crystal, symmetry, theory, remark, result
Cd2MgSTe2, No. 44, r²SCAN+rVV10, -, volume of the conventional unit cell 363.7 Å³; number of formula units Z 2
C7H16F3NO3S, P-1, r²SCAN+D3(BJ), doubtful: the cell isn't fully relaxed, volume of the conventional unit cell 581.7 Å³; number of formula units Z 2
LaAlO3, R-3, PBEsol, -, "volume of the conventional unit cell (hexagonal axes, Z = 6) 369.7 Å³"
Br4K2RbTl, No. 10, r²SCAN+rVV10, -, volume of the conventional unit cell (8 atoms) 291.6 Å³
CuHg3, No. 139, PBEsol, -, volume of the conventional unit cell 152.4 Å³; number of formula units Z 2
CsRuF3, P4/mmm, HSE06, -, volume of the conventional unit cell 92.20 Å³; number of atoms in the cell 5
Ag2PtS, No. 63, r2SCAN, -, volume of the conventional unit cell (Z = 4) 281.3 Å³
Ag2Ca2CuNi7, No. 6, PBEsol, -, volume of the conventional unit cell (12 atoms) 163.9 Å³
BBa5O66Ta24, No. 1, r2SCAN, -, volume of the conventional unit cell (Z = 1) 1289 Å³
F6NaOs, No. 148, PBEsol, -, volume of the conventional unit cell (hexagonal axes) 329.4 Å³; number of atoms in the cell 24
AgCa2GaS4, No. 31, PET-MAD-S 1.6 (machine-learned potential), -, volume of the conventional unit cell (Z = 2) 411.8 Å³
beta1-trinickel silicide, -, PBEsol, -, volume of the conventional unit cell 41.48 Å³; number of atoms in the cell 4